DFT results

Task: estimate the r2SCAN with HSE06 band edges result for the interface between Tc₃Co and a-HfO₂ (remark: a learned potential made the glass; doubtful).
Answer: hole barrier 3.717 eV

Q: What does mBEEF give for LaCdIn2Al4 [P4/mmm] (+3% uniaxial strain along [110])?
A: The theoretical band gap is 0.0 eV.

Task: estimate the r2SCAN + spin-orbit coupling result for holes in Al3BN4 [Cm].
Answer: highest power factor over relaxation time (300 K) 12 ×10¹⁰ W/(m K² s), highest power factor over relaxation time (600 K) 40 ×10¹⁰ W/(m K² s) and highest power factor over relaxation time (900 K) 64 ×10¹⁰ W/(m K² s)

Q: What does r2SCAN give for CuAu-ordered GaAlAs2 [P-4m2]?
A: The energy of formation is -0.5 eV per atom.

Q: What does HSE06 + spin-orbit coupling give for mobile electrons in Ga₂CuAsTe₂ [I4̄m2]?
A: The highest power factor over relaxation time (300 K) is 12 ×10¹⁰ W/(m K² s), the highest power factor over relaxation time (600 K) is 34 ×10¹⁰ W/(m K² s) and the highest power factor over relaxation time (900 K) is 57 ×10¹⁰ W/(m K² s).

Q: What does r2SCAN+rVV10 give for Ag(111) on Nb2O5(100) (B-type pentoxide structure)?
A: The spacing is 2.31 Å.

Q: What does r2SCAN+rVV10 give for the calcium magnesium phosphide Ca₃MgP [P2₁/m]?
A: The log moment slope with log volume is 0.30 and the hydrostatic bulk modulus is 32.3 GPa.

Q: What does r2SCAN+U give for the zinc manganese vanadium oxide Zn₂MnV₃O₈ [C2/m]?
A: The hole mass (at 7° from c) is 2.0 m_e, the hole mass (along b) is 2.0 m_e and the hole mass (at 7° from the normal to the bc plane) is 12 m_e.